Simulation summary

Calculations on tetragonal Cs3Pb2I5Br2 in I4/mmm, tetragonal with r2SCAN+rVV10 yield a unit cell volume (Z = 2) of 1185 Å³.